First-principles data

Formula & Symmetry & Method & D(E$_{F}$) with spin-orbit interaction [per eV per atom] & Cohesion energy calculated with SO coupling [eV per atom] \\
\hline
HfZrFeRu & F-43m & r2SCAN & 0.36 & 6.00 \\